| crystal | space group | case | method | remark | magnetic moment per atom [μB/atom] |
|---|---|---|---|---|---|
| bismuth orthoborate | No. 155 | - | r²SCAN+rVV10 | - | 0.0 |
| VAgTeO5 | No. 14 | - | r²SCAN | - | 0.0 |
| Cr2Fe2Li3O8 | No. 12 | - | r²SCAN+U | the magnetic order is undecided | 0.0 |
| Zr2AgS3Cl3 | No. 157 | - | r²SCAN+rVV10 | - | 0.0 |
| LaBiO2Cl2 | P4mm | - | r²SCAN | - | 0.0 |
| CuMn2KAs2 | No. 139 | - | r²SCAN | - | 0.0 |
| Sr3Se2O6Cl2 | No. 5 | - | r²SCAN | - | 0.0 |
| PdBa2Li7 | No. 160 | - | PBEsol | - | 0.0 |
| ZnCaLiO2F | No. 156 | - | HSE06 | - | 0.0 |
| Y4AsP2 | No. 166 | - | r²SCAN | - | 0.0 |
| CaScO(BO3) | P21/m | - | r²SCAN | - | 0.0 |
| thallium fluoride | No. 198 | - | optB86b-vdW | - | 0.0 |
| Ag2CuMg3Pr3 | No. 189 | - | PBE | 4f moments left out | 0.0 |
| WTeSe | P-3m1 | - | vdW-DF-cx | - | 0.0 |
| BaCaHg2O4 | R-3m | - | HSEsol | - | 0.0 |
| manganese(III) oxide | No. 148 | - | r²SCAN+U | - | 1.6 |
| InBaLiP2 | No. 156 | - | PBE | - | 0.0 |
| IrAuRb2Br6 | No. 225 | - | r²SCAN+rVV10 | - | 0.0 |
| CuPt2S4 | P2/m | - | r²SCAN | - | 0.0 |
| WPb2BaO6 | No. 11 | - | r²SCAN | - | 0.0 |
| RbCs2I3 | No. 164 | - | HSEsol | - | 0.0 |
| V3Na5O8 | No. 22 | - | r²SCAN | - | 0.2 |
| Li2ZnSnS4 | Pc | - | r²SCAN | - | 0.0 |
| Pd3Ca2NaH2 | No. 123 | - | r²SCAN | - | 0.0 |
| Be4ThLaB4 | No. 123 | - | r²SCAN | - | 0.0 |
| AlGaS3 | No. 9 | - | r²SCAN+rVV10 | - | 0.0 |
| ScGe2Cl6F | No. 187 | - | r²SCAN+rVV10 | - | 0.0 |
| rhombohedral zinc indium sulfide | No. 160 | - | r²SCAN+rVV10 | - | 0.0 |
| CuPtNi3Mn | No. 5 | - | r²SCAN | - | 1.0 |
| NbTiSe3S3 | No. 6 | - | optB88-vdW | - | 0.0 |
| BiCe3O4Cl4 | No. 25 | - | r²SCAN+U | the magnetic order is undecided | 0.2 |
| Cr3Hf2ZrN6 | Amm2 | at 4 GPa | PBEsol | doubtful | 0.4 |